Computed values

compound	symmetry	method	result
Ta4TiNb4	Fmmm	PET-MAD-S 1.6 (machine-learned potential)	volume of the conventional unit cell 651.2 Å³; number of formula units Z 4
TiSnS4	I-4	PET-OMAD-S (machine-learned potential)	volume of the unit cell (Z = 2) 308.3 Å³
CoAl2Se4	Fd-3m	r2SCAN+rVV10	cell volume V 1156 Å³; number of atoms in the cell 56
MnP-type PtGe	Pnma	PET-OMat-S (machine-learned potential)	unit cell volume 134.7 Å³; number of atoms in the cell 8
LiCdZnInTe4	I-4	r2SCAN	conventional cell volume (Z = 2) 518.9 Å³
AlCu	R-3m	LDA	unit-cell volume (hexagonal axes, 6 atoms) 77.71 Å³
Ga2SSe2	I41md	LDA	volume of the conventional unit cell 524.0 Å³; number of atoms in the cell 20; volume per atom 26.20 Å³
CaAu4P2	Cmmm	PBEsol	unit cell volume 250.1 Å³; number of atoms in the cell 14
CsRb3Cd4O2S4	P1	r2SCAN	volume of the conventional unit cell 365.1 Å³; number of formula units Z 1; volume per atom 26.08 Å³
CaPt3P2F2	C2/m	r2SCAN	conventional cell volume 1497 Å³; number of formula units Z 12
CuInTe2	R-3m	SevenNet-l3i5 (machine-learned potential)	unit cell volume (hexagonal axes, 12 atoms) 304.9 Å³
NbTe2	P63/mmc	r2SCAN+D4	volume of the unit cell (6 atoms) 168.5 Å³
rock-salt NaF	Fm-3m	r2SCAN	volume of the conventional unit cell 96.96 Å³; number of atoms in the cell 8
Ti2ZrNbSi8	Cm	SevenNet-l3i5 (machine-learned potential)	unit-cell volume (24 atoms) 363.1 Å³
ZnFe2O4	P21/m	r2SCAN+U	cell volume (14 atoms) 185.2 Å³
BaPd2Sn2	C2/m	HSEsol	unit cell volume (10 atoms) 244.1 Å³; volume per atom 24.41 Å³